Calculated properties

LaY2ScBi4 (P2/m, No. 10); r2SCAN+rVV10; interband imaginary permittivity ε″ at 3 eV: 13; interband imaginary permittivity ε″ at 5 eV: 9.1
BaPtAuIn (R3m, No. 160); DFT (r2SCAN); interband imaginary permittivity ε″ at 0.5 eV: 67; interband imaginary permittivity ε″ at 0.75 eV: 37; interband imaginary permittivity ε″ at 1 eV: 16; interband imaginary permittivity ε″ at 1.25 eV: 16; interband imaginary permittivity ε″ at 1.5 eV: 14; interband imaginary permittivity ε″ at 2 eV: 7.7